Simulation summary

Q: What does r2SCAN+rVV10 give for caesium nitrate (space group Pmmn)?
A: The net magnetic moment is 0.00 μB/atom.

Task: estimate the r²SCAN result for SmIr2P2 (space group P4/nmm).
Answer: states at Fermi level with spin-orbit coupling 0.34 per eV per atom

Task: estimate the GGA-PBEsol result for a (0 0 1) slab of ZrGeSb (space group P4/nmm).
Answer: work function 4.77 eV

Q: What does r²SCAN give for NiPt12In3 (space group P4/mmm)?
A: The states at Fermi level with spin-orbit coupling is 0.81 per eV per atom.

Task: estimate the r2SCAN+rVV10 result for C9H10BF3N3P (space group P2_1).
Answer: elastic constant (C46) 1.0 GPa

Q: What does r²SCAN give for Ag4Zn3In (space group Immm)?
A: The wavelength (dip in reflectance) is 690 nm and the reflectance (dip in reflectance) is 73 %.

Task: estimate the r2SCAN + SOC result for Rb5AtCl4 (space group C2/m).
Answer: r2SCAN gap with the coupling 3.38 eV

Q: What does SevenNet-0+D3(BJ) (machine-learned potential) give for ScAl3S4F4 (space group P3m1) (remark: without LO-TO splitting)?
A: The highest zone-center phonon frequency is 790 cm-1.

Task: estimate the HSE result for NaAc3Mn2O9 (space group P-3m1).
Answer: sizes of the largest moments within atomic spheres (Mn) 2.54 μB

Task: estimate the r2SCAN+rVV10 result for CsBSe3 (space group P21/c).
Answer: electron mass (at 19° from c) 2.2 m_e, electron mass (along b) 2.2 m_e and electron mass (at 19° from the normal to the bc plane) 5.3 m_e

Task: estimate the r²SCAN result for Sc5Sn4 (space group Cmce).
Answer: volume 24.1 Å³/atom

Q: What does r2SCAN+rVV10 give for K2PbSnS4 (space group Pmn21)?
A: The formation energy is -0.92 eV/atom.

Q: What does HSE give for NbRuRhAl (space group I-4m2) (on the lattice of NbRuNiAl)?
A: The lowest optical phonon at the zone centre (negative if imaginary) is 166.8 cm⁻¹.

Q: What does r²SCAN give for Y2SiAs (space group Cmcm)?
A: The mean Bader charge (Y) is 1.68 e, the mean Bader charge (Si) is -1.44 e and the mean Bader charge (As) is -1.92 e.

Task: estimate the r2SCAN+U result for monocalcium ferrite (space group Cmcm).
Answer: bulk over shear modulus 1.97, longitudinal sound speed 7.92 km/s, transverse sound speed 4.36 km/s, mean sound speed 4.86 km/s, Debye temperature 656 K and minimum lattice thermal conductivity 1.9 W/(m K)

Task: estimate the r²SCAN result for Sr6MgIn5 (space group Immm).
Answer: bulk modulus 29 GPa

Task: estimate the r2SCAN+rVV10 result for Rb3CeNd2Se6 (space group C2/m).
Answer: net moment without the 4f moments of Nd 1 μB per formula unit and magnetisation without the 4f moments of Nd 0.030 T

Q: What does r²SCAN give for ScCoAl (space group Amm2) (remark: the magnetic order is undecided)?
A: The net magnetic moment is 0.33 μB/atom.

Task: estimate the r²SCAN result for HfNi7 (space group Fm-3m).
Answer: mean Bader charge (Hf) 1.49 e and mean Bader charge (Ni) -0.21 e

Task: estimate the r²SCAN result for Pt(PO4)(OH) (space group P-1).
Answer: mean electron effective mass 2.10 m_e

Q: What does r²SCAN give for MnAu3Zn5 (space group P6_3/mcm)?
A: The mean Bader charge (Mn) is 0.74 e, the mean Bader charge (Au) is -0.95 e and the mean Bader charge (Zn) is 0.42 e.

Q: What does r2SCAN+U give for Zn2NiPaO6 (space group C2/c)?
A: The theoretical band gap with spin-orbit coupling is 0.00 eV.

Task: estimate the r²SCAN result for the (010) surface of Ca2Cu2Sn (space group C2/c) (8.4 Å film).
Answer: density of states within about 0.4 eV of the Fermi level 0.401 states/eV per atom

Q: What does r2SCAN+rVV10 give for NaTlCuCl6 (space group C2)?
A: The sizes of spin moments (with spin-orbit coupling, Cu) is 0.59 μB.

Q: What does r2SCAN+rVV10 give for C10H8N2O3S (space group P-1)?
A: The nearest neighbours (H–N) is 1.04 Å, the nearest neighbours (C–H) is 1.08 Å, the nearest neighbours (C–N) is 1.33 Å, the nearest neighbours (C–C) is 1.38 Å and the nearest neighbours (O–S) is 1.45 Å.

Task: estimate the r²SCAN result for Y2ZrNb2B10 (space group P6mm).
Answer: theoretical band gap 0.00 eV

Q: What does AMSET without the carriers' screening of phonons (r2SCAN's bands fitted to HSE06's, with spin-orbit coupling) give for Ga2SnTe (space group I-42d)?
A: The share of polar phonons in the pure crystal's scattering of holes at 600 K is 80 %, the ratio of the best axis's peak power factor with holes at 600 K by AMSET to the worst axis's at that doping is 1.0, the peak power factor with holes at 600 K by AMSET along the best axis is 37.1 μW/(cm K²), the conductivity with 10¹⁹ holes per cm³ at 600 K by AMSET is 178 S/cm and the mobility with 10¹⁹ holes per cm³ at 600 K by AMSET is 111 cm²/(V s).

Task: estimate the r²SCAN result for Y4FeSn (space group P-1).
Answer: volume 27.5 Å³/atom

Task: estimate the r²SCAN result for Mg3TaN3 (space group Cmcm) (+1% biaxial strain in the (100) plane).
Answer: lowest optical phonon at the zone centre (negative if imaginary) 51.96 cm⁻¹

Task: estimate the r²SCAN result for Ca6Pd2O (space group P21/c).
Answer: plasma frequency 2.04 eV, rms Fermi velocity 3.35 ×10⁵ m/s, resistivity times mean free path 43.3 ×10⁻¹⁶ Ω m², lowest plasma frequency 1.72 eV, highest plasma frequency 2.36 eV and resistivity times mean free path along best axis 33.5 ×10⁻¹⁶ Ω m²

Task: estimate the r2SCAN+U+rVV10 shifted to the HSE06 gap result for Ti(HPO3)2 (space group P-3).
Answer: onset of direct absorption at 1 per μm 4.87 eV, theoretical onset above band gap 0.07 eV, onset of direct absorption at 10 per μm 4.91 eV, direct absorption at 589 nm 0.00 per μm and efficiency of an ideal solar cell 0.5 μm thick by direct absorption 0.0 %

Q: What does r2SCAN+rVV10 give for Te (space group R-3m)?
A: The states at the Fermi level is 0.54 per eV per atom.